Simulation summary

C1 Co2 Eu2 Ge1 [Immm], 151Eu Mössbauer spectroscopy by r2SCAN => Eu IS vs. EuF3 -6.6 mm/s, Mössbauer quadrupole coupling of europium 17.46 mm/s, europium electric field gradient (Vzz) 13.9 ×10²¹ V/m², europium electric field gradient (EFG) asymmetry parameter 0.56
LaEuH5 [I41md], 151Eu Mössbauer spectrum by r2SCAN => Eu IS vs. EuF3 -9.2 mm/s, Mössbauer quadrupole coupling of europium 1.10 mm/s, europium electric field gradient (Vzz) 0.88 ×10²¹ V/m², europium electric field gradient (EFG) asymmetry parameter 0.82
C6H14ClEuN10O7 [P-1], 151Eu Mössbauer spectroscopy by r2SCAN+rVV10 => Eu IS vs. EuF3 0.6 mm/s
C12H12Eu2O16 [P-1], 151Eu Mössbauer spectroscopy by r2SCAN+rVV10 => Eu IS vs. EuF3 1.2 mm/s